r²SCAN+U shifted to the HSE06 gap gives tetragonal Mg30ZnNiO32 (P4/mmm) a refractive index at long wavelengths of 1.71, an electronic permittivity of 2.93, a refractive index at 589 nm of 1.73, a birefringence at long wavelengths of 0.005, a birefringence at 589 nm of 0.006 and a Abbe number of 61.